Computed values

trigonal Tl3MnV2F9 in P-3m1 by r2SCAN+U => sizes of spin moments (with spin-orbit coupling, Mn) 4.27 μB, sizes of spin moments (with spin-orbit coupling, V) 2.28 μB, net spin moment (with spin-orbit coupling) 5.00 μB per formula unit
tetragonal AlMoO(PO4)2 in P4/ncc by r2SCAN+U => energy above hull 0.0 meV/atom, density 3.23 g/cm³
Cr3NiIr4 in I4/mmm by DFT-r2SCAN => largest spin moment within a sphere 2.54 μB
tetragonal YCoGe3 in I4mm by DFT-r2SCAN => unscreened plasma energy of free electrons 3.56 eV, lowest plasmon 16.64 eV, sunlight absorbed by an opaque piece 42 %, daylight through a 10 nm film 16 %, width of hyperbolic range 0.00 eV, mean interband ε2 from 800 to 2500 nm 34
orthorhombic Li13Si4 in Pbam by DFT-r2SCAN => nearest neighbours (Si–Si) 2.37 Å, nearest neighbours (Li–Si) 2.50 Å, nearest neighbours (Li–Li) 2.52 Å
tetragonal CuAlSi2N4 in I-4, (110) face by DFT-r2SCAN => surface ionization energy 5.1 eV
wurtzite InP, temp. 300 K by r2SCAN+rVV10 => cubic forces at classical thermal displacements percent of harmonic 17, four phonon percent of heat carrying phonons scattering 33, tunnelling percent of conductivity 0.00
monoclinic Bi3InSn2Se8 in C2/m, (010) face, outermost layer Bi3InSn2Se8, subsurface Bi3InSn2Se8, from the bulk band edges by r2SCAN+rVV10 => surface electron affinity 4.7 eV
tetragonal Sc2O2ClBr in P4mm by SOGGA => volume 17 Å³/atom
V4WRu in Cmmm by DFT-HSE06 => lowest optical phonon at the zone centre (negative if imaginary) 176.9 cm⁻¹
cubic Cr3Al in Fm-3m by r2SCAN+rVV10 (remark: doubtful) => net moment 0.7 μB/atom
orthorhombic Y3Ru in Pnma by DFT-r2SCAN => bulk modulus 62 GPa
monoclinic FeSeO in P21/c by PET-OMat-S (machine-learned potential) (remark: without LO-TO splitting) => top optical phonon 539 cm-1
CaWON2 in P1 by DFT-r2SCAN (remark: signs depend on the cell's orientation) => electrons' part of the Pockels coefficient (r33) -5.23 pm/V, electrons' part of the Pockels coefficient (r13) -2.61 pm/V, electrons' part of the Pockels coefficient (r51) -2.84 pm/V, electrons' part of the Pockels coefficient (r23) -1.58 pm/V, electrons' part of the Pockels coefficient (r31) -0.60 pm/V, electrons' part of the Pockels coefficient (r12) -0.39 pm/V
BaPd6As2 in P4/mmm by DFT-r2SCAN => field gradient Vzz (Ba) -8.75 ×10²¹ V/m², field gradient's asymmetry (Ba) 0.00, quadrupole coupling size (Ba) 49.9 MHz, highest NQR line (Ba) 25.0 MHz, field gradient Vzz (As) 1.34 ×10²¹ V/m², field gradient's asymmetry (As) 0.00
Cu2SbAs in Amm2 by DFT-r2SCAN => bulk modulus 76 GPa